Calculated properties

Formula  Symmetry  Method  Result
AlRhB2O6  R-3  DFT (r2SCAN)  volume of the unit cell (hexagonal axes) 253.8 Å³; number of formula units Z 3
Cu2NiLa  P-1  DFT-PBEsol  volume of the unit cell 132.3 Å³; number of atoms in the cell 8
Ag2Zr8InMg  I4/mmm  MACE-MPA-0 (machine-learned potential)  volume of the unit cell (Z = 2) 529.2 Å³
NbCo2B4  Immm  hybrid DFT (HSE06)  volume of the unit cell 115.4 Å³; number of formula units Z 2
In2Pt9Co  P4/mmm  DFT (r2SCAN)  volume of the unit cell 187.4 Å³; number of atoms in the cell 12
CuCl2  P2_1/c  rVV10  volume of the unit cell 126.9 Å³; number of formula units Z 2; volume per atom 21.16 Å³
calcite-type AlBO3  R-3c  DFT (r2SCAN)  volume of the unit cell (hexagonal axes) 237.3 Å³; number of formula units Z 6
AgAuMg2Ba  Fmm2  MACE-MPA-0 (machine-learned potential)  volume of the unit cell 528.0 Å³; number of formula units Z 4
face-centered cubic La  -  DFT-PBEsol  volume of the unit cell 133.5 Å³; number of atoms in the cell 4
Na2AcYTeS3  Pm  DFT-PBEsol  volume of the unit cell 210.1 Å³; number of atoms in the cell 8
Sc7YC6  R3  r2SCAN+rVV10  volume of the unit cell (hexagonal axes, Z = 3) 578.8 Å³; volume per atom 13.78 Å³
Cs2SrCdAs2  P-4m2  PET-OMAD-S+D3(BJ) (machine-learned potential)  volume of the unit cell (6 atoms) 192.1 Å³; volume per atom 32.02 Å³
Mg4SeO3  Pm-3m  LAK  volume of the unit cell 100.8 Å³; number of atoms in the cell 8
Ni2MnY2Ge5  Ibam  DFT (r2SCAN)  volume of the unit cell 671.6 Å³; number of formula units Z 4
LiP  P21/c  r2SCAN+rVV10  volume of the unit cell (16 atoms) 247.6 Å³
Tc3N  P-6m2  DFT (r2SCAN)  volume of the unit cell (Z = 1) 47.64 Å³; volume per atom 11.91 Å³